compound & symmetry & functional & conventional cell volume (Z = 1) [Å³] & volume per atom [Å³] \\
\hline
GaTa4GeC2 & P-6m2 & SevenNet-l3i5 (machine-learned potential) & 115.5 & 14.44 \\